First-principles data

DFT (PBEsol) run on BaCaCoN2 [C2/m, No. 12] finished: unit-cell volume = 367.4 Å³, number of formula units Z = 4